Computed values

r²SCAN run on Mg3FePd12 (space group P4/mmm) finished: states at the Fermi level per eV per atom of its element (Fe 3d) = 0.86, states at the Fermi level per eV per atom of its element (Pd 4d) = 0.93
r²SCAN run on LaCo2PN (space group Cmcm) finished: states at the Fermi level per eV per atom of its element (La 5d) = 0.15, states at the Fermi level per eV per atom of its element (La 4f) = 0.096, states at the Fermi level per eV per atom of its element (Co 3d) = 1.03, states at the Fermi level per eV per atom of its element (P 3p) = 0.20, states at the Fermi level per eV per atom of its element (N 2p) = 0.31
r²SCAN run on ScGa3 (space group R-3m) finished: states at the Fermi level per eV per atom of its element (Sc 3d) = 0.40, states at the Fermi level per eV per atom of its element (Ga 4s) = 0.045, states at the Fermi level per eV per atom of its element (Ga 4p) = 0.16
r²SCAN run on Ba2Ir2As2N (space group P-1) finished: states at the Fermi level per eV per atom of its element (Ba 5d) = 0.26, states at the Fermi level per eV per atom of its element (Ir 5d) = 0.60, states at the Fermi level per eV per atom of its element (As 4s) = 0.020, states at the Fermi level per eV per atom of its element (As 4p) = 0.34, states at the Fermi level per eV per atom of its element (N 2p) = 0.33
r²SCAN run on V2RhPt5 (space group Pbam) finished: states at the Fermi level per eV per atom of its element (V 3d) = 1.49, states at the Fermi level per eV per atom of its element (Rh 4d) = 0.91, states at the Fermi level per eV per atom of its element (Pt 5d) = 0.64
r²SCAN run on LaNiRh (space group Imma) finished: states at the Fermi level per eV per atom of its element (La 5d) = 0.44, states at the Fermi level per eV per atom of its element (La 4f) = 0.056, states at the Fermi level per eV per atom of its element (Ni 3d) = 0.70, states at the Fermi level per eV per atom of its element (Rh 4d) = 0.48
r²SCAN run on SrWNiP2 (space group I-4m2) finished: states at the Fermi level per eV per atom of its element (Sr 4d) = 0.24, states at the Fermi level per eV per atom of its element (W 5d) = 1.06, states at the Fermi level per eV per atom of its element (Ni 3d) = 0.33, states at the Fermi level per eV per atom of its element (P 3p) = 0.15
r2SCAN+rVV10 run on CaLa5Sb6 (space group C2/m) finished: states at the Fermi level per eV per atom of its element (Ca 3d) = 0.16, states at the Fermi level per eV per atom of its element (La 5d) = 0.16, states at the Fermi level per eV per atom of its element (La 4f) = 0.085, states at the Fermi level per eV per atom of its element (Sb 5s) = 0.002, states at the Fermi level per eV per atom of its element (Sb 5p) = 0.58
r2SCAN+rVV10 run on Na3BaYb2BiSb2 (space group Amm2) finished: states at the Fermi level per eV per atom of its element (Ba 5d) = 0.008, states at the Fermi level per eV per atom of its element (Yb 5d) = 0.005, states at the Fermi level per eV per atom of its element (Yb 4f) = 1.14, states at the Fermi level per eV per atom of its element (Bi 6s) = 0.00, states at the Fermi level per eV per atom of its element (Bi 6p) = 0.003, states at the Fermi level per eV per atom of its element (Sb 5s) = 0.00
r²SCAN run on Ta5CrRu4 (space group P4/mmm) finished: states at the Fermi level per eV per atom of its element (Ta 5d) = 0.39, states at the Fermi level per eV per atom of its element (Cr 3d) = 0.26, states at the Fermi level per eV per atom of its element (Ru 4d) = 0.38
r²SCAN run on Ti2MoTc3 (space group P4/mmm) finished: states at the Fermi level per eV per atom of its element (Ti 3d) = 0.35, states at the Fermi level per eV per atom of its element (Mo 4d) = 0.31, states at the Fermi level per eV per atom of its element (Tc 4d) = 0.79
r²SCAN run on Cu9ZnAl2 (space group P4/mmm) finished: states at the Fermi level per eV per atom of its element (Cu 3d) = 0.096, states at the Fermi level per eV per atom of its element (Zn 3d) = 0.008, states at the Fermi level per eV per atom of its element (Al 3p) = 0.55
r²SCAN run on Au6In5 (space group Cmmm) finished: states at the Fermi level per eV per atom of its element (Au 5d) = 0.078, states at the Fermi level per eV per atom of its element (In 5s) = 0.15, states at the Fermi level per eV per atom of its element (In 5p) = 0.37
r2SCAN+rVV10 run on BiInS2 (space group C2/m) finished: states at the Fermi level per eV per atom of its element (Bi 6s) = 0.00, states at the Fermi level per eV per atom of its element (Bi 6p) = 0.086, states at the Fermi level per eV per atom of its element (In 5s) = 0.006, states at the Fermi level per eV per atom of its element (In 5p) = 0.001, states at the Fermi level per eV per atom of its element (S 3p) = 0.009
r²SCAN run on Mn3Pt (space group Pmmn) finished: states at the Fermi level per eV per atom of its element (Mn 3d) = 0.24, states at the Fermi level per eV per atom of its element (Pt 5d) = 0.083
r2SCAN+rVV10 run on Na2SnBr5 (space group Cmcm) finished: states at the Fermi level per eV per atom of its element (Sn 5s) = 0.55, states at the Fermi level per eV per atom of its element (Sn 5p) = 0.098, states at the Fermi level per eV per atom of its element (Br 4p) = 0.23